DFT results

orthorhombic Hf3Zr3In2(001) surface [Pmmm], ZrIn-terminated, with HfZr beneath by r2SCAN → electron work function 3.69 eV
orthorhombic IrZnIn [Pmmm] by r2SCAN → mean Ir Bader volume 22.1 Å^3, mean Zn Bader volume 14.9 Å^3, mean In Bader volume 20.0 Å^3
hexagonal SmPdAs [P63mc] by r²SCAN + spin-orbit coupling (remark: The undoped crystal's own electrons and holes change the coefficient by 10 μV/K or more up to 10²⁰ per cm³ at 300 K, up to 10²⁰ at 600 K and up to 10²¹ at 900 K, and the second set's often at heavier doping and lower temperature too. Those values, of which some even have their sign reversed, hang on the overlap, and on giving electrons and holes the same relaxation time. r2SCAN can close a real gap. In the DFT code and without spin-orbit coupling, HSE06 gives these bands no gap) → σ/τ (undoped, 300 K) 49 ×10¹⁸ per Ω m s, σ/τ (undoped, 600 K) 56 ×10¹⁸ per Ω m s, σ/τ (undoped, 900 K) 66 ×10¹⁸ per Ω m s
tetragonal Ba3Si4C2 [I4/mcm] by r²SCAN+rVV10 → ΔE_f -0.33 eV per atom